Computed values

Ba2CrNbO6(10-10) (P6_3/mmc, hexagonal), outermost layer 2 O, subsurface a half layer of Ba2Cr4O2 and 4 O, from the bulk band edges by r²SCAN+U -> surface ionization potential (IP) 4.4 eV
ordered ZnTe0.5Se0.5(001) (P-4m2, tetragonal), outermost layer a half layer of Zn, subsurface Se, from the bulk band edges by r²SCAN+rVV10 -> surface ionization potential (IP) 5.4 eV
Sr5As4(100) (Cmce, orthorhombic), outermost layer As, subsurface 2 Sr, from the bulk band edges by HSE06 -> surface ionization potential (IP) 4.8 eV
Ag2BeSiS4(112) (I-4, tetragonal), outermost layer a half layer of S, subsurface 2 S and Ag2BeSi, from the bulk band edges by HSE06 -> surface ionization potential (IP) 7.1 eV
Ba2Sc2O5 (Pbam), (010) surface, ending in O over BaSc, from the bulk band edges by r²SCAN -> surface ionization potential (IP) 3.9 eV
BiRuO4(110) (C2/c, monoclinic), outermost layer O, subsurface Ru, from the bulk band edges by r²SCAN -> surface ionization potential (IP) 5.8 eV
KNdW2O8(11-1) (C2/m, monoclinic), outermost layer O, subsurface O, O and WO2, from the bulk band edges by r²SCAN (remark: 4f levels left out) -> surface ionization potential (IP) 7.1 eV
ordered AgGa0.5Al0.5S2(110) (I-4, tetragonal), outermost layer S, subsurface AgGa, from the bulk band edges by HSE06 -> surface ionization potential (IP) 6.7 eV
Li2MnH4(201) (Cmmm, orthorhombic) by r²SCAN -> surface ionization potential (IP) 2.9 eV
La2SiO5 (P21/c), (10-1) surface, ending in O over 2 O and La, from the bulk band edges by r²SCAN -> surface ionization potential (IP) 6.3 eV
Ba2Ti3O8 (C2/m), (100) surface, ending in Ba over O, from the bulk band edges by HSE06 -> surface ionization potential (IP) 3.4 eV
Na2Zn(OH)4 (P21/c), (010) surface, ending in H over O, OH2, Na and OH, from the bulk band edges by HSE06 -> surface ionization potential (IP) 6.7 eV
tetragonal Ru2Ge3(100), outermost layer a half layer of Ge, subsurface Ge and 2 Ru, from the bulk band edges by HSE06 -> surface ionization potential (IP) 4.5 eV
Rb2Pb(SeO4)2(10-11) (R-3m, rhombohedral), outermost layer a half layer of Pb, subsurface Rb, from the bulk band edges by HSE06 -> surface ionization potential (IP) 6.6 eV
CuNiO2(10-1) (C2/m, monoclinic) by r²SCAN+U -> surface ionization potential (IP) 5.2 eV
Cs2Ge2Se5(010) (C2/c, monoclinic), outermost layer Se, subsurface 2 Se, from the bulk band edges by HSE06 -> surface ionization potential (IP) 5.5 eV
Y3NbO7(101) (C222_1, orthorhombic) by r²SCAN -> surface ionization potential (IP) 6.4 eV
CaIn2As2(10-11) (R-3m, rhombohedral), outermost layer a half layer of Ca, subsurface As, from the bulk band edges by r²SCAN+rVV10 -> surface ionization potential (IP) 3.0 eV
KBi2CuS4(130) (Cmc2_1, orthorhombic), outermost layer Cu, subsurface K, from the bulk band edges by HSE06 -> surface ionization potential (IP) 4.8 eV
ordered In0.25Ga0.75Sb(210) (P-43m, cubic), outermost layer a half layer of InGa, subsurface Sb, from the bulk band edges by HSE06 -> surface ionization potential (IP) 4.7 eV
GaAlTeO6(100) (P4_2nm, tetragonal), outermost layer 3 O, subsurface GaAlTe, from the bulk band edges by r²SCAN -> surface ionization potential (IP) 8.7 eV
Ag2ZnSiO4(10-1) (Pc, monoclinic), outermost layer O, subsurface Ag2ZnSi, from the bulk band edges by HSE06 -> surface ionization potential (IP) 7.2 eV
Ag3Sn2Ge3P6(110) (I-43m, cubic), outermost layer a half layer of Ag, subsurface Ag2Sn2P2, from the bulk band edges by r²SCAN -> surface ionization potential (IP) 4.3 eV
C8H10K4O13(20-1) (C2, monoclinic), outermost layer H, subsurface O, from the bulk band edges by HSE06 -> surface ionization potential (IP) 5.8 eV
C2H3CuN4S(101) (P2_1/c, monoclinic), outermost layer H (out of NH), subsurface H (out of NH), C (out of CHS), HS (out of CHS), N (out of NH), CuCN, N, N (out of NH) and NH, from the bulk band edges by HSE06 -> surface ionization potential (IP) 5.2 eV
RbScTe2(11-20) (R-3m, rhombohedral), 8.5 Å thick film by LDA -> surface ionization potential (IP) 4.4 eV
podlesnoite (BaCa2(CO3)2F2), (100) surface plane, outermost layer CaO, subsurface 2 O, from the bulk band edges by HSE06 -> surface ionization potential (IP) 6.4 eV
Sr3FeGaO6 (Cmcm), (010) surface by r²SCAN+U -> surface ionization potential (IP) 4.2 eV
LiZnTiVN4(010) (Pc, monoclinic) by r²SCAN -> surface ionization potential (IP) 4.4 eV
Cu4NiSi2S7(1-21) (P1, triclinic), outermost layer 5 S (out of 7 S), subsurface Cu4NiSi2, from the bulk band edges by r²SCAN -> surface ionization potential (IP) 5.3 eV
rhodonite (CaMn4Si5O15), (01-1) surface plane, outermost layer a half layer of O, subsurface Mn (out of MnO), O (out of MnO), a half layer of O and Si, from the bulk band edges by HSE06 -> surface ionization potential (IP) 6.6 eV
MgCdZnS3(10-10) (P6_3mc, hexagonal), 3.4 Å thick film by HSE06 -> surface ionization potential (IP) 5.6 eV